First-principles data

| formula | space group | system | method | remark | result |
|---|---|---|---|---|---|
| Rb₃Au₃Sb₂ | R-3m, No. 166 | electrons in the conduction band | r²SCAN with spin–orbit coupling | - | 600 K Seebeck coefficient when doped to 1e+18 carriers per cubic centimeter -485 μV K⁻¹; 600 K Seebeck coefficient when doped to 1e+19 carriers per cubic centimeter -293 μV K⁻¹; 600 K Seebeck coefficient when doped to 1e+20 carriers per cubic centimeter -151 μV K⁻¹; 600 K Seebeck coefficient when doped to 1e+21 carriers per cubic centimeter -73 μV K⁻¹ |
| NaTi₂(AsO₄)₃ | R-3c, No. 167 | - | r2SCAN | - | E_hull 0.0 meV atom⁻¹; energy of cohesion 5.05 eV atom⁻¹; density ρ 3.52 g cm⁻³ |
| BaCu2O4 | I41/a | electrons | HSE06 with spin–orbit coupling | The electrons are so heavy that they may hop rather than move in bands, which the calculation assumes | 900 K Seebeck coefficient when doped to 1e+18 carriers per cubic centimeter -884 μV K⁻¹; 900 K Seebeck coefficient when doped to 1e+19 carriers per cubic centimeter -686 μV K⁻¹; 900 K Seebeck coefficient when doped to 1e+20 carriers per cubic centimeter -488 μV K⁻¹; 900 K Seebeck coefficient when doped to 1e+21 carriers per cubic centimeter -288 μV K⁻¹ |
| Sc₆GaAs₂ | P-62m, No. 189 | - | r2SCAN | - | normalized volume derivative of the magnetic moment, (V/M)(dM/dV) 0.20; bulk modulus (K) 82.1 GPa |
| La₃In₅O₁₂ | Ia-3d, No. 230 | - | r²SCAN shifted to the HSE06 gap | - | long-wavelength index of refraction 1.98; ε_inf 3.92; index of refraction n for 589 nm light 2.03; V-number 27; direct absorption edge (α = 1 μm⁻¹) 3.82 eV; calculated onset–gap separation (E_onset − E_gap) 0.15 eV |
| Tl₂HgCdInTa₃O₁₄ | C2/c, No. 15 | - | DD-RSH-CAM with spin-orbit coupling | - | calculated VBM–CBM gap 2.95 eV |
| K₄CeAc₃S₈ | R-3m, No. 166 | - | r²SCAN+rVV10 | - | spin splitting between the valence band edges 1.95 eV; CBM offset between the two spin channels 0.11 eV |
| TiCo₄Be₃ | P4/mmm, No. 123 | - | r2SCAN | - | bulk modulus 209 GPa |
| Si–Mg–Y–O glass (25.7 at.% Si, 9.2 at.% Mg, 1.8 at.% Y and 63.3 at.% O) | - | - | a learned potential | - | density ρ 2.521 g cm⁻³; number density of atoms 71.578 atoms/nm³; mean coordination of the cations 4.268 |
| anti-Ruddlesden-Popper Ca₄P₂O | - | - | r2SCAN | - | bulk modulus 67 GPa |
| Ba8Bi4O3 | C2 | - | r²SCAN+rVV10 | - | density ρ 6.22 g cm⁻³; energy relative to the most stable decomposition products 86 meV atom⁻¹; energy of cohesion 4.23 eV atom⁻¹; DOS(E_F) 0.09 per eV per atom |
| C4H12N6O4S2 | C2/c | - | r²SCAN+rVV10 | - | principal EFG component V_zz at the S site 16.7 ×10²¹ V/m²; η of the EFG at S 0.94; absolute value of eQV_zz/h at the sulfur nucleus 28.1 MHz; frequency of the uppermost S NQR line 16.0 MHz |